DFT results

1. rhombohedral Sr3Pd2 in R-3: DFT-r2SCAN ωp 2.22 eV, RMS Fermi velocity 4.04 ×10⁵ m/s, resistivity–mean free path product (ρλ) 41.8 ×10⁻¹⁶ Ω m², minimum plasma frequency 2.00 eV, highest plasma frequency ωp in any direction 2.60 eV, figure of merit ρλ along the optimal transport axis 32.1 ×10⁻¹⁶ Ω m²